{"compound": "monoclinic Sn5Ge5Si2", "space_group": "Cm", "method": "DFT (PBE)", "volume of the unit cell (Z = 2) [Å³]": 672.6}
{"compound": "cubic perovskite potassium magnesium fluoride", "method": "LAK", "volume of the unit cell [Å³]": 62.30, "number of atoms in the cell": 5}